DFT results

Formula; Symmetry; System; Method; Remark; Result
CaHgGe; Pnma; (112) surface; r²SCAN+rVV10; -; work function 3.86 eV
MnNaKBr4; P21/m; -; r²SCAN+U+rVV10; -; "energy above hull 64 meV/atom; density 3.35 g/cm³"
VNbB8; C2/m; -; r²SCAN; -; "lattice constant a 5.816 Å; lattice constant b 5.736 Å; lattice constant c 5.810 Å; density 4.498 g/cm³; mean distance to the nearest neighbour 1.882 Å; β of the conventional cell 118.7 °"
SnNi2Sb; Pmmn; -; r²SCAN; -; "shear modulus 60.0 GPa; Young's modulus 156 GPa; Poisson ratio 0.30; density 8.74 g/cm³; hydrostatic bulk modulus 128 GPa; universal anisotropy index 0.34"
TlP2; P21/c; -; r²SCAN+rVV10 shifted to the HSE06 gap; -; "calculated onset above band gap 0.37 eV; onset of direct absorption at 10 per μm 1.80 eV; direct absorption at 589 nm 19 per μm; efficiency of an ideal solar cell 0.5 μm thick by direct absorption 12.3 %"
InCu2Lu2; P4/mbm; (100) slab, 7.2 Å thick; GGA-PBEsol; -; work function 3.46 eV
Ti5P2; C2/c; -; r²SCAN; -; "interband ε2 (0.5 eV) 67; interband ε2 (0.75 eV) 49; interband ε2 (1 eV) 41; interband ε2 (1.25 eV) 32; interband ε2 (1.5 eV) 30; interband ε2 (2 eV) 23"
CaRuO4; P-1; -; r²SCAN and HSE06; -; static dielectric constant 13.8
Ir2NiCr2; C2/m; -; r²SCAN; -; "field gradient Vzz (Cr) -0.55 ×10²¹ V/m²; field gradient's asymmetry (Cr) 0.69; quadrupole coupling size (Cr) 2.01 MHz; highest NQR line (Cr) 1.08 MHz; field gradient Vzz (Ni) 1.66 ×10²¹ V/m²; field gradient's asymmetry (Ni) 0.41"
VRuAs; F-43m; (311) surface, ending in V over As, from the bulk band edges; HSE; -; surface ionization energy 5.14 eV
SnMgAsP; Cc; (010) slab, terminated by SnAsP over Mg; r²SCAN+rVV10; -; "outer atoms move out from slab middle (As) 0.15 Å; outer atoms move out from slab middle (P) 0.28 Å; outer atoms move out from slab middle (Sn) -0.45 Å"
Nb4TaSc; P-1; -; r²SCAN; -; "width of hyperbolic range 0.00 eV; mean interband ε2 from 800 to 2500 nm 59"
Si(111)/WSi2(110) heterointerface with Ga atoms occupying Si sites; -; 1.95 × 10¹⁴ atoms per square centimeter; HSE; "a nearly equal site gives another shift; the contact is strongly strained; an idealized interface; the same calculation in r2SCAN failed its lab check"; "energy relative to the main interface site (in place of Si, in the interior of Si) 0.91 eV; energy relative to the main interface site (in place of Si, in the third atomic layer of Si) 0.59 eV; energy relative to the main interface site (in place of Si, in the second atomic layer of Si) -0.01 eV; energy relative to the main interface site (in place of Si, in the interior of WSi2) 0.66 eV"
PbPd6Th; P4/mmm; -; r²SCAN; -; "permittivity at 633 nm (ε1) 7.2; permittivity at 633 nm (ε2) 24"
Ca2Ir5SnSi2; P4/mbm; -; r²SCAN; -; states at the Fermi level 0.24 per eV per atom
ordered LaCo2Ge0.5Si1.5; P4mm; -; r²SCAN; -; "mean Bader charge (La) 1.53 e; mean Bader charge (Co) -0.45 e; mean Bader charge (Ge) -0.54 e; mean Bader charge (Si) -0.24 e"